Simulation summary

At the DFT (r2SCAN) level, Fe5Al4 (I4/mmm) shows an imaginary part of the interband dielectric function at 0.5 eV of 68, an imaginary part of the interband dielectric function at 0.75 eV of 61, an imaginary part of the interband dielectric function at 1 eV of 31, an imaginary part of the interband dielectric function at 1.25 eV of 28, an imaginary part of the interband dielectric function at 1.5 eV of 19 and an imaginary part of the interband dielectric function at 2 eV of 15.
At the DFT (r2SCAN) level, Cu8Au4In (Pmm2) shows an imaginary part of the interband dielectric function at 0.5 eV of 128, an imaginary part of the interband dielectric function at 0.75 eV of 51, an imaginary part of the interband dielectric function at 1 eV of 23, an imaginary part of the interband dielectric function at 1.25 eV of 14, an imaginary part of the interband dielectric function at 1.5 eV of 12 and an imaginary part of the interband dielectric function at 2 eV of 13.
According to DFT (r2SCAN), Ti2IrGa (Cmmm) has an imaginary part of the interband dielectric function at 0.5 eV of 70, an imaginary part of the interband dielectric function at 0.75 eV of 37, an imaginary part of the interband dielectric function at 1 eV of 28, an imaginary part of the interband dielectric function at 1.25 eV of 25, an imaginary part of the interband dielectric function at 1.5 eV of 23 and an imaginary part of the interband dielectric function at 2 eV of 22.
At the DFT (r2SCAN) level, LaY3Al2 (Pmc21) shows an imaginary part of the interband dielectric function at 0.5 eV of 53, an imaginary part of the interband dielectric function at 0.75 eV of 51, an imaginary part of the interband dielectric function at 1 eV of 38, an imaginary part of the interband dielectric function at 1.25 eV of 33, an imaginary part of the interband dielectric function at 1.5 eV of 26 and an imaginary part of the interband dielectric function at 2 eV of 18.
At the DFT (r2SCAN) level, La4Ni3Pd (Pmm2) shows an imaginary part of the interband dielectric function at 0.5 eV of 39, an imaginary part of the interband dielectric function at 0.75 eV of 27, an imaginary part of the interband dielectric function at 1 eV of 23, an imaginary part of the interband dielectric function at 1.25 eV of 22, an imaginary part of the interband dielectric function at 1.5 eV of 24 and an imaginary part of the interband dielectric function at 2 eV of 20.
According to DFT (r2SCAN), LaIr2P (P6222) has an imaginary part of the interband dielectric function at 3 eV of 17 and an imaginary part of the interband dielectric function at 5 eV of 9.3.
At the DFT (r2SCAN) level, Mg4IrAg2 (R-3m) shows an imaginary part of the interband dielectric function at 0.5 eV of 60, an imaginary part of the interband dielectric function at 0.75 eV of 42, an imaginary part of the interband dielectric function at 1 eV of 19, an imaginary part of the interband dielectric function at 1.25 eV of 15, an imaginary part of the interband dielectric function at 1.5 eV of 20 and an imaginary part of the interband dielectric function at 2 eV of 23.
At the DFT (r2SCAN) level, Ti3Ir5 (Cmmm) shows an imaginary part of the interband dielectric function at 3 eV of 31 and an imaginary part of the interband dielectric function at 5 eV of 12.
According to DFT (r2SCAN), AgAsSe2 (P4mm) has an imaginary part of the interband dielectric function at 0.5 eV of 20, an imaginary part of the interband dielectric function at 0.75 eV of 65, an imaginary part of the interband dielectric function at 1 eV of 66, an imaginary part of the interband dielectric function at 1.25 eV of 56, an imaginary part of the interband dielectric function at 1.5 eV of 32 and an imaginary part of the interband dielectric function at 2 eV of 12.
According to DFT (r2SCAN), Ta2Zn3Al3 (Pmmm) has an imaginary part of the interband dielectric function at 0.5 eV of 22, an imaginary part of the interband dielectric function at 0.75 eV of 20, an imaginary part of the interband dielectric function at 1 eV of 19, an imaginary part of the interband dielectric function at 1.25 eV of 18, an imaginary part of the interband dielectric function at 1.5 eV of 16 and an imaginary part of the interband dielectric function at 2 eV of 16.
At the DFT (r2SCAN) level, HfCd (P4/nmm) shows an imaginary part of the interband dielectric function at 0.5 eV of 26, an imaginary part of the interband dielectric function at 0.75 eV of 35, an imaginary part of the interband dielectric function at 1 eV of 33, an imaginary part of the interband dielectric function at 1.25 eV of 25, an imaginary part of the interband dielectric function at 1.5 eV of 25 and an imaginary part of the interband dielectric function at 2 eV of 25.
At the DFT (r2SCAN) level, Pt7InAs2 (I4/mmm) shows an imaginary part of the interband dielectric function at 3 eV of 13 and an imaginary part of the interband dielectric function at 5 eV of 8.0.
At the DFT (r2SCAN) level, La2Ru2Ge (C2/c) shows an imaginary part of the interband dielectric function at 0.5 eV of 44, an imaginary part of the interband dielectric function at 0.75 eV of 51, an imaginary part of the interband dielectric function at 1 eV of 38, an imaginary part of the interband dielectric function at 1.25 eV of 31, an imaginary part of the interband dielectric function at 1.5 eV of 32 and an imaginary part of the interband dielectric function at 2 eV of 28.
At the DFT (r2SCAN) level, LaIr2In5 (Immm) shows an imaginary part of the interband dielectric function at 3 eV of 14 and an imaginary part of the interband dielectric function at 5 eV of 9.3.
According to DFT (r2SCAN), YCuGa (C2/m) has an imaginary part of the interband dielectric function at 3 eV of 8.7 and an imaginary part of the interband dielectric function at 5 eV of 9.0.
At the DFT (r2SCAN) level, La2TiRh3P4 (P-4m2) shows an imaginary part of the interband dielectric function at 3 eV of 11 and an imaginary part of the interband dielectric function at 5 eV of 9.9.